Computed values

Task: estimate the PBEsol result for PtCu$_{4}$Al$_{2}$ (R3m, No. 160).
Answer: volume of the unit cell (hexagonal axes) 276.4 Å³ and number of atoms in the cell 21

Q: What does HSE06 give for Rh$_{4}$Ni$_{3}$PtGe$_{4}$ (P$\bar{4}$3m, No. 215)?
A: The cell volume (Z = 1) is 175.3 Å³.

Q: What does MACE-MPA-0 (machine-learned potential) give for PbZnS$_{2}$ (P$\bar{6}$m2, No. 187)?
A: The conventional cell volume (Z = 1) is 110.5 Å³.

Q: What does r2SCAN give for vacancy-ordered double perovskite Cs$_{2}$PtBr$_{6}$ (Fm$\bar{3}$m, No. 225)?
A: The unit cell volume (Z = 4) is 1259 Å³ and the volume per atom is 34.98 Å³.

Q: What does MACE-MPA-0 (machine-learned potential) give for Ba$_{2}$Sn (Pnma, No. 62)?
A: The cell volume is 521.2 Å³, the number of formula units Z is 4 and the volume per atom is 43.44 Å³.

Q: What does PBEsol give for InGe (Fd$\bar{3}$m, No. 227)?
A: The unit cell volume is 351.5 Å³ and the number of atoms in the cell is 16.

Task: estimate the SevenNet-l3i5 (machine-learned potential) result for Ca2Ir4CdSi3 (P-4m2).
Answer: cell volume 180.4 Å³ and number of formula units Z 1

Q: What does vdW-DF2 give for InS (R3m, No. 160)?
A: The conventional cell volume (hexagonal axes, 12 atoms) is 355.8 Å³ and the volume per atom is 29.65 Å³.

Task: estimate the r2SCAN result for K2CuVSe2S2 (C2).
Answer: volume of the unit cell (Z = 2) 420.8 Å³

Task: estimate the r2SCAN result for Fe (Fm$\bar{3}$m, No. 225) (remark: doubtful).
Answer: cell volume (4 atoms) 39.75 Å³

Task: estimate the r2SCAN result for Sc$_{2}$WMn$_{3}$ (C2/m, No. 12).
Answer: volume of the unit cell (12 atoms) 201.1 Å³

Task: estimate the r2SCAN result for Ac3Au3Sb4 (I-43d).
Answer: unit cell volume (40 atoms) 1142 Å³

Q: What does PBEsol give for MgCdZn$_{2}$S$_{4}$ (Cm, No. 8)?
A: The unit-cell volume is 342.2 Å³ and the number of formula units Z is 2.

Q: What does r2SCAN give for Na$_{2}$CaO$_{2}$ (Cc, No. 9)?
A: The volume of the unit cell (Z = 4) is 296.6 Å³.

Q: What does r2SCAN give for CuCd(SeO$_{3}$)$_{2}$ (P2$_{1}$/c, No. 14)?
A: The unit-cell volume (Z = 4) is 572.0 Å³.

Task: estimate the r2SCAN result for LiNp2MoO8 (Cmmm).
Answer: conventional cell volume 320.2 Å³ and number of atoms in the cell 24